DFT results

DFT-LDA run on intermetallic WTa2 (P-3m1, trigonal) finished: volume of the conventional unit cell (Z = 1) = 49.40 Å³
DFT-LDA run on Ga7P2As4Sb (R3m, rhombohedral) finished: volume of the conventional unit cell (hexagonal axes) = 945.4 Å³, number of formula units Z = 3, volume per atom = 22.51 Å³